Calculated properties

Within AK13, Cd3PbSe2Te2 [Amm2, #38] is found to have a directionally averaged hole effective mass (harmonic mean) of 0.923 m_0.
Within r2SCAN+rVV10, the (001) surface of Sc4Ga2O [I4/mmm] is found to have a γ_surf of 1.12 J/m^2.
ScBiTe3 [P-1] was studied in PBEsol, where its E_f equals -0.69 eV/atom.
Pt4Sc3Sn4 [Immm, #71] was studied in r2SCAN, where its E_f equals -0.79 eV/atom.
Neutral Ni on the Cu site (Ni_Cu) in Cu3Ni3Ti2 [R32, #155] (32-atom supercell, referenced to the pure elements) was studied in r2SCAN, where its formation energy E_f equals -0.17 eV.
Within r2SCAN+U, CaF6K2V [Fm-3m, #225] is found to have a hull distance of 17 meV per atom and a mass density of 3.02 g cm⁻³.
Within r2SCAN, Ca2MgSbAs [Cmc21] is found to have a refractive index for light polarized along the a axis of 2.907, a refractive index for light polarized along the b axis of 2.906 and a n_c of 2.888.
Within r2SCAN, Fe3Ta2Y [P4/mmm, #123] is found to have a bare plasma frequency ω_pl of 3.34 eV, an rms band velocity at the Fermi level of 4.07 ×10⁵ m/s, a ρλ of 19.1 ×10⁻¹⁶ Ω m², a minimum plasma energy ħω_p of 2.57 eV, a ħω_p (max) of 3.66 eV and a resistivity scaling figure of merit ρλ for the best axis of 16.1 ×10⁻¹⁶ Ω m².